{"formula": "MnCoIrGa", "sg": "F-43m, #216", "xc": "r2SCAN", "optical absorption per unit volume of a small spherical particle in water between 400 and 700 nm [μm²/μm³]": 10, "optical absorption per unit volume of a small spherical particle in water between 700 and 1350 nm [μm²/μm³]": 5.1}
{"formula": "K3BAs2", "sg": "C2/c, #15", "case": "O atom occupying an As lattice site", "xc": "r²SCAN+rVV10 with HSE06 band edges", "ZPL (h⁺ capture at q = 0) [eV]": 1.71, "lattice relaxation energy for hole capture by the 0 charge state [eV]": 0.58, "mean energy of the phonons coupled to hole capture by a centre of charge 0 [meV]": 35, "classical barrier height E_b for nonradiative h⁺ capture at q = 0 [eV]": 0.54, "peak photon energy emitted if hole capture by the 0 charge state is radiative [eV]": 1.13, "full width at half maximum of the emission band at 300 K for hole capture at charge 0 [eV]": 0.44}
{"formula": "Ga5P3Se2S", "sg": "Pmm2", "case": "at 300 K", "xc": "r2SCAN", "lattice thermal conductivity κ_L [W/(m·K)]": 17, "lattice thermal conductivity without isotope scattering [W/(m·K)]": 18, "lattice thermal conductivity κ_L for 100 nm grains [W/(m·K)]": 7.3, "thermal diffusivity of the lattice [mm²/s]": 9.9, "heat capacity at constant volume (C_v) [MJ/(m³ K)]": 1.69, "heat-capacity-weighted anharmonic linewidth-to-frequency ratio in percent": 0.65}
{"formula": "HfAuZn", "sg": "P6_3/mmc, #194", "xc": "r2SCAN", "Im ε_inter at ħω = 3 eV": 14, "Im ε_inter at ħω = 5 eV": 5.4}
{"formula": "cubic ZnO2", "xc": "r²SCAN shifted to the HSE06 gap", "long-wavelength limit of the optical refractive index n_∞": 1.86, "electronic part of the relative permittivity (ε_el)": 3.48, "RI at 589 nm": 1.89, "Abbe number": 44, "lowest photon energy with direct absorption coefficient α_dir ≥ 1 μm⁻¹ [eV]": 4.69, "computed absorption onset relative to the band gap [eV]": 0.22}
{"formula": "Sc2ZrNi3Al3", "sg": "Amm2", "xc": "r2SCAN", "shear modulus of elasticity [GPa]": 54.7, "elastic modulus [GPa]": 144, "Poisson's ratio (μ)": 0.31, "theoretical density [g/cm^3]": 5.14, "bulk modulus (K) [GPa]": 127, "universal anisotropy": 1.6}
{"formula": "ZnGeF6", "sg": "P-31c", "xc": "r2SCAN", "magnitude of C_Q(Ge) [MHz]": 2.54, "highest pure quadrupole resonance frequency of germanium [MHz]": 0.424, "electric field gradient (EFG) V_zz at fluorine nuclei [×10²¹ V/m²]": 16.1, "electric field gradient asymmetry η at the fluorine nucleus": 0.21}
{"formula": "TaRh5In4", "sg": "P4/mmm, #123", "xc": "r2SCAN", "5d-projected electron count per Ta site in the occupied bands": 3.7, "mean energy of the filled tantalum 5d states measured from the Fermi level [eV]": -3.30, "4d-projected electron count per Rh site in the occupied bands": 8.4, "mean energy of the filled rhodium 4d states measured from the Fermi level [eV]": -2.69, "5s-projected electron count per In site in the occupied bands": 1.0, "mean energy of the filled indium 5s states measured from the Fermi level [eV]": -6.95}
{"formula": "CaLaAgTe3", "sg": "P2_1/m, #11", "case": "La monovacancy", "xc": "r²SCAN+rVV10 with HSE06 band edges", "remark": "further charges may be stable", "ε(+/3-) − E_v [eV]": 0.33, "E_c − ε(+/3-) [eV]": 0.92}
{"formula": "MnFe5Al4", "sg": "Pmm2, #25", "xc": "r2SCAN", "nearest-neighbour bond length d(Mn–Al) [Å]": 2.59, "nearest-neighbour bond length d(Fe–Al) [Å]": 2.60, "shortest Fe–Fe distance [Å]": 2.61}
{"formula": "Pb2NH", "sg": "P-3m1, #164", "xc": "rVV10", "wavenumber of the lowest-lying optical phonon at the Brillouin zone centre (negative if imaginary) [cm⁻¹]": -201.8}
{"formula": "corundum-type Mg4Ta2O9", "case": "O monovacancy, Wyckoff 6f, x = 0.29, y = 0, z = 0.25", "xc": "HSE06", "remark": "further charges may be stable", "ZPL (h⁺ capture at q = +1) [eV]": 3.41, "lattice relaxation energy for hole capture by the +1 charge state [eV]": 1.34, "mean energy of the phonons coupled to hole capture by a centre of charge +1 [meV]": 58, "lower-bound Huang-Rhys factor for capture of a hole by the defect with charge +1": 23.0, "classical barrier height E_b for nonradiative h⁺ capture at q = +1 [eV]": 0.79, "peak photon energy emitted if hole capture by the +1 charge state is radiative [eV]": 2.07}
{"formula": "AuSbTe", "sg": "P3m1, #156", "xc": "r²SCAN+rVV10", "product of resistivity and electron mean free path along the least favourable axis [×10⁻¹⁶ Ω m²]": 13.4}
{"formula": "CuZn2AlTe4", "sg": "I-42m, #121", "xc": "Boltzmann equation in r²SCAN+rVV10", "ratio of maximum to minimum directional lattice thermal conductivity at 300 K from the Boltzmann transport equation with the r2SCAN functional": 1.03, "lowest directional κ_L at 300 K (r2SCAN, phonon BTE) [W/(m·K)]": 12.28, "mean relative phonon linewidth at 300 K (dispersion-corrected r2SCAN) [%]": 1.0, "average lattice thermal conductivity at 300 K from the Boltzmann transport equation with r2SCAN [W/(m·K)]": 12.52}
{"formula": "Ba3GeO", "sg": "Imma", "xc": "HSE06", "atomic volume [Å³ per atom]": 31.0}
{"formula": "SrCaNI", "sg": "P-3m1", "xc": "PBEsol", "mean long-wavelength refractive index": 2.413, "Δn (n_e − n_o)": 0.011}
{"formula": "Sc3Pd4Ag", "sg": "R-3m, #166", "case": "Mg atom occupying a Sc lattice site (8-fold site), 1 out of 12", "xc": "HSE06", "average DOS within approximately ±0.4 eV of the Fermi level [states/eV per atom]": 0.466}
{"formula": "Ba2Ni2Ge2N", "sg": "C2/m, #12", "xc": "r2SCAN", "Im ε_inter at ħω = 3 eV": 7.7, "Im ε_inter at ħω = 5 eV": 6.3}
{"formula": "CaTiGe2O7", "sg": "C2, #5", "xc": "r2SCAN", "phonon frequency ω of the mode with the highest Raman intensity [cm⁻¹]": 555, "area % of the strongest Raman peak": 13, "Raman scattering efficiency S of the strongest mode [×10⁻⁹ per cm per sr]": 73, "Raman efficiency summed over all modes [×10⁻⁹ per cm per sr]": 550, "⟨ε_∞⟩": 3.89}
{"formula": "C11H14N2O4", "sg": "P2_1, #4", "xc": "r²SCAN+rVV10", "B/G ratio": 2.29, "speed of sound (longitudinal) [km s⁻¹]": 3.93, "transverse sound velocity [km s⁻¹]": 2.06, "average speed of sound [km s⁻¹]": 2.31, "Debye temperature T_D [K]": 336, "glass limit of κ_lat [W/(m·K)]": 1.1}
{"formula": "beta-B2O3", "case": "F atom occupying an O lattice site, Wyck. 4a, frac. coords. 0 0.25 0.93", "xc": "HSE06", "remark": "further charges may be stable", "ε(+/-) − E_v [eV]": 5.92, "E_c − ε(+/-) [eV]": 4.72}
{"formula": "Rh2FeSb", "sg": "I4/mmm", "xc": "SevenNet-l3i5 (machine-learned potential)", "wavenumber of the lowest-lying optical phonon at the Brillouin zone centre (negative if imaginary) [cm⁻¹]": 52.21}
{"formula": "RuCoCu", "case": "(10-10) film, about 9 Å thick, with Ni for the outermost Cu", "xc": "PBEsol", "magnetization M [μB per atom]": 0.56}
{"formula": "La2O2Se", "sg": "P-3m1, #164", "case": "N atom occupying a Se lattice site", "xc": "r²SCAN with HSE06 band edges", "PL FWHM (300 K, electron capture, initial charge 0) [eV]": 0.53}